Formula, Symmetry, Case, Theory, Remark, Highest Γ-point phonon frequency [1/cm]
BaAl2Sb2O7, R32, -, r2SCAN, without LO-TO splitting, 995
Ga2Y2BN5, Imm2, -, PBEsol, without LO-TO splitting, 798
CdZnSSe, P3m1, "-2.4% biaxial strain in the (0001) plane, other dimensions held", r2SCAN, without LO-TO splitting, 350
MgTaV2O6, P1, -, r2SCAN+U, without LO-TO splitting, 706
tetragonal TaNi3, -, +1.2% biaxial strain in the (100) plane, PBEsol, without LO-TO splitting, 254
Lu(CH3ON)2(HCO2)3, C2, -, r2SCAN, without LO-TO splitting, 3543
HfBe5, P6/mmm, -, r2SCAN, without LO-TO splitting, 728
TaAl2, P6/mmm, on the lattice of ZrAl2, SevenNet-l3i5 (machine-learned potential), without LO-TO splitting, 401
MgCaTe2, P4/mmm, -, PBEsol+D3, without LO-TO splitting, 207
Hg7S3SeTe3, R3m, -, Stillinger-Weber (force field), without LO-TO splitting, 331
Cs2Pb2I2Cl3Br, Amm2, +1.8% shear strain between [100] and [001], SG4, without LO-TO splitting, 215
SrIrFeB2, I-4m2, -, PBEsol, without LO-TO splitting, 701